Calculated properties

At the r2SCAN+SOC level, Co4AlGe3 [R3] shows a spin magnetisation of 0.36 T.
According to r2SCAN+rVV10, Cs2NbBrCl6 [P-1] has a hull distance of 57 meV/atom, a cohesive energy (E_coh) of 3.61 eV per atom and a calculated density of 3.26 g/cm³.